crystal  space group  system  functional  remark  result  experimental value
bilayer with InSe on top of GaSe  -  -  HSE06 with r²SCAN's spin-orbit shift  -  theoretical energy gap of GaSe 2.98 eV; theoretical energy gap of InSe 2.39 eV  -
bilayer with HfSe2 on top of PtSeTe  -  -  r²SCAN+rVV10 with HSE06 band edges  unreliable, as it has next to no gap; this method failed a lab check: barrier for holes  valence band step from HfSe2 to PtSeTe 0.933 eV  -
Li2TlPuCl8  Cmmm, #65  -  r²SCAN+rVV10  -  separation of the two highest valence bands in the VBM spin channel 0.10 eV; absolute energy difference between the majority- and minority-spin VBMs 2.00 eV  -
UH2I2Cl2  C2/m, #12  -  r²SCAN+rVV10  -  energy above the hull (EAH) 40 meV per atom; E_coh 3.44 eV atom⁻¹; theoretical density 4.43 g/cc; spin-orbit-corrected formation energy per atom -1.123 eV atom⁻¹  -
NiAs-type aluminum phosphide  -  at 300 K  r²SCAN  -  median heat-carrier MFP 9.0 nm; median group velocity vg of the heat carriers 4.1 km s⁻¹; median relaxation time of heat-carrying phonons 2.1 ps  -
monoclinic hafnia  -  defect pair of a vacancy on the O sublattice and an Y atom occupying a Hf lattice site (VO–YHf)  PBE0  -  (+/0) thermodynamic transition level above the valence band edge 4.26 eV; (0/−) thermodynamic transition level above the valence band edge 4.89 eV; (−/2−) thermodynamic transition level above the valence band edge 5.98 eV  -
Sr3TaO5  Immm, #71  -  r²SCAN  -  atomic volume 15.7 Å³/atom  -
aluminum nitride  F-43m, #216  -  PBE+D3  -  zone-center transverse-optic mode frequency ωTO 654 cm⁻¹  zone-centre TO phonon 655 cm⁻¹ (zincblende)